| formula | symmetry | method | volume per atom [Å3/atom] |
|---|---|---|---|
| rhombohedral europium copper selenide (Eu<sub>3</sub>Cu<sub>2</sub>Se<sub>4</sub>) | R-3m, #166 | r2SCAN | 24.1 |